crystal & space group & case & method & remark & substitution energy E$_{sub}$ [eV] \\
\hline
SnGe & #160 & Ga$_{\mathrm{Sn}}$ (site 1 of 4), substituted fraction x = 1/16 & PBEsol & - & -0.01 \\
HfBa$_{2}$Se$_{4}$ & #11 & Ta$_{\mathrm{Hf}}$, substituted fraction x = 1/4 & PET-OMat-S (machine-learned potential) & - & 1.94 \\
HfBaAs$_{2}$O$_{8}$ & #147 & Bi$_{\mathrm{As}}$, substituted fraction x = 1/6 & WC & doubtful: it includes the strain energy of another functional's geometry & 3.33 \\
Hg$_{2}$MgSSe$_{2}$ & #36 & In$_{\mathrm{Hg}}$, substituted fraction x = 1/12 & r2SCAN+D3(BJ) & - & -0.34 \\
Sc3ZnN2 & P63/mmc & Al substituting for Zn, 1 in 8 & SevenNet-l3i5 (machine-learned potential) & - & -0.24 \\
CaZnF5 & C2/c & Al substituting for Zn, 1 in 4 & HSE06 & - & -9.13 \\
In$_{3}$S$_{4}$ & #2 & P$_{\mathrm{S}}$ (5-fold site), substituted fraction x = 1/20 & BEEF-vdW & doubtful: the cells may differ in a second way, such as a distortion that only some of them made, so their differences needn't come from the stated change & 0.74 \\
KTaO3 & Pm-3m & Pb substituting for K, 1 in 8 & r²SCAN & doubtful & 2.64 \\
IrCa$_{4}$ & #141 & Ni$_{\mathrm{Ir}}$, substituted fraction x = 1/6 & MACE-MPA-0 (machine-learned potential) & - & 1.01 \\
NiTiHf$_{2}$ & #123 & Nb$_{\mathrm{Hf}}$, substituted fraction x = 1/16 & PET-OMAD-S (machine-learned potential) & doubtful: the cells may differ in a second way, such as a distortion that only some of them made, so their differences needn't come from the stated change & 0.13 \\
Ge$_{3}$Si$_{11}$C$_{2}$ & #1 & P$_{\mathrm{C}}$ (next to 4 Si), substituted fraction x = 1/4 & PBEsol & doubtful: the cell isn't fully relaxed & -1.42 \\
Al$_{2}$Ti$_{6}$N & #164 & Ga$_{\mathrm{Al}}$, substituted fraction x = 1/6 & r2SCAN+SOC & - & -0.22 \\